Calculated properties

* tetragonal Hf3Sb (space group I-4): r2SCAN meta-GGA second-order elastic constant C11 195 GPa, second-order elastic constant C12 106 GPa, second-order elastic constant C13 71.0 GPa, second-order elastic constant C33 213 GPa, second-order elastic constant C44 54.4 GPa, second-order elastic constant C66 59.3 GPa
* tetragonal LaFeAsO: r2SCAN meta-GGA La-projected mean phonon frequency 134 cm⁻¹, Fe-projected mean phonon frequency 182 cm⁻¹, As-projected mean phonon frequency 160 cm⁻¹, O-projected mean phonon frequency 369 cm⁻¹
* rhombohedral Sc3PdZn8 (space group R3m): r2SCAN meta-GGA density of states at the Fermi energy 0.50 per eV per atom
* SrV2O6 (space group C2/m): r2SCAN meta-GGA V–O nearest-neighbor distance 1.62 Å, Sr–O nearest-neighbor distance 2.47 Å